{"formula": "GeCl2Br2", "sg": "C2/c", "xc": "PBEsol+D3", "unit-cell volume (20 atoms) [Å³]": 565.7}
{"formula": "PdCdF6", "sg": "R-3", "xc": "LDA", "unit cell volume (hexagonal axes) [Å³]": 301.1, "number of atoms in the cell": 24}
{"formula": "InGaAl2S6", "sg": "C2/c", "xc": "r2SCAN", "volume of the conventional unit cell [Å³]": 928.4, "number of formula units Z": 4}
{"formula": "zircon lutetium vanadate", "xc": "HSEsol", "unit-cell volume (Z = 4) [Å³]": 299.5}
{"formula": "BaSrCd4Ag2Zn2", "sg": "Amm2", "xc": "SOGGA", "conventional cell volume [Å³]": 472.7, "number of atoms in the cell": 20}
{"formula": "TlBi", "sg": "P4/mmm", "xc": "r2SCAN+rVV10", "cell volume (Z = 1) [Å³]": 61.98}
{"formula": "TiCu2", "sg": "P6/mmm", "xc": "PBEsol", "cell volume (Z = 1) [Å³]": 38.35}
{"formula": "I8Br3Cl", "sg": "P1", "xc": "r2SCAN+D3(BJ)", "cell volume (Z = 1) [Å³]": 481.1}